Computed values

compound	space group	functional	permittivity at 633 nm (ε1)	permittivity at 633 nm (ε2)
NiSc$_{2}$	Fd$\bar{3}$m	r²SCAN	5.6	20
CuMgPt$_{2}$	I4/mmm	r²SCAN	-7.9	15
CuSi$_{3}$Th$_{2}$	P$\bar{6}$m2	r²SCAN	0.24	26
Ag$_{3}$Sc$_{3}$Zr$_{2}$	Immm	r²SCAN	-5.0	15